{"compound": "orthorhombic HgH4TeO6", "space_group": "Pna2_1, no. 33", "method": "r2SCAN+rVV10", "closest H–O contact distance [Å]": 0.99, "closest Te–O contact distance [Å]": 1.91, "closest Hg–O contact distance [Å]": 2.03}
{"compound": "tetragonal copper aluminium disulphide", "space_group": "P-4m2, no. 115", "system": "Al antisite on the S site (Al_{S})", "method": "r2SCAN with HSE06 band edges", "(1+/0) donor level above the valence band [eV]": 1.13, "(1+/0) donor level below the conduction band [eV]": 1.62, "(0/1-) acceptor level above the valence band [eV]": 1.64, "(0/1-) acceptor level below the conduction band [eV]": 1.12}
{"compound": "orthorhombic Zr4PtZn", "space_group": "Cmmm, no. 65", "method": "DFT (PBEsol)", "DOS within ~0.2 eV of EF [states/eV per atom]": 0.724, "polycrystalline shear modulus in the Voigt-Reuss-Hill approximation [GPa]": 40.54, "polycrystalline Young's modulus (Hill) [GPa]": 110.2, "Poisson's ratio νH in the Hill approximation": 0.359, "isotropic aggregate VP [km s⁻¹]": 4.571, "transverse wave speed cT in a polycrystalline solid [km s⁻¹]": 2.144}
{"compound": "hexagonal Cr3N", "space_group": "P6_322, no. 182", "method": "PBEsol+DMFT", "largest persistent d-electron local moment in the paramagnet [μB]": 0.345, "largest equal-time local magnetic moment of any d shell [μB]": 2.061, "quasiparticle mass enhancement factor m*/mb": 1.479}
{"compound": "hexagonal zinc monosulfide", "system": "(21-30) facet, ZnS-terminated, with ZnS beneath, from the bulk band edges", "expt.": "ZnS (phase not stated): surface ionisation energy 7.5 eV (photothreshold)", "method": "r2SCAN meta-GGA", "E_vac − E_VBM [eV]": 6.30}
{"compound": "tetragonal ZnGa2SiAs4", "space_group": "I-42m, no. 121", "system": "(001) facet, terminated by a half-occupied layer of Ga, with 2 As beneath", "method": "r2SCAN meta-GGA", "surface relaxation Δz of the outer Ga atoms (relative to the slab center, outward positive) [Å]": -1.18}
{"compound": "orthorhombic CaB2C6", "space_group": "Fmm2, no. 42", "method": "r2SCAN shifted to the HSE06 gap", "calculated absorption onset energy minus bandgap [eV]": 0.00, "direct absorption edge (α = 10 μm⁻¹) [eV]": 1.31, "theoretical maximum power conversion efficiency of a 0.5 μm thick solar cell from direct absorption [%]": 31.5}
{"compound": "monoclinic LaIrO4", "space_group": "P2_1/c, no. 14", "method": "r2SCAN meta-GGA", "electronic density of states N(EF) with SO coupling [per eV per atom]": 0.34, "binding energy per atom relative to free atoms (SOC included) [eV/atom]": 5.68}
{"compound": "ZnTiN2", "space_group": "I-42d", "system": "electrons", "method": "r2SCAN with spin–orbit coupling", "Seebeck coefficient α for a doping density of 1e+18/cm³ at 300 K [uV/K]": -455, "Seebeck coefficient α for a doping density of 1e+19/cm³ at 300 K [uV/K]": -261, "Seebeck coefficient α for a doping density of 1e+20/cm³ at 300 K [uV/K]": -97, "Seebeck coefficient α for a doping density of 1e+21/cm³ at 300 K [uV/K]": -23}
{"compound": "Co5Ni2Si2Ge2", "space_group": "P3m1", "system": "+1% uniaxial strain along [11-20]", "method": "DFT (PBEsol)", "total magnetic moment per atom [Bohr magnetons per atom]": 0.04}
{"compound": "hexagonal scandium(III) selenite", "space_group": "P6_3/m, no. 176", "system": "C-for-O substitution (C_{O}), 12i position, fractional coordinates 0.17, 0.75, 0.58", "method": "r2SCAN with HSE06 band edges", "remark": "further charges may be stable", "(2+/1+) double donor level above the valence band [eV]": 2.09, "(2+/1+) double donor level below the conduction band [eV]": 3.62, "(1+/0) donor level above the valence band [eV]": 2.86, "(1+/0) donor level below the conduction band [eV]": 2.85}
{"compound": "MgCr2Te4", "space_group": "Fd-3m", "system": "at 300 K", "method": "r2SCAN+rVV10", "phonon frequency below which 50% of the heat is carried for a grain size of 100 nm [cm-1]": 48, "phonon frequency below which 90% of the heat is carried for a grain size of 100 nm [cm-1]": 89}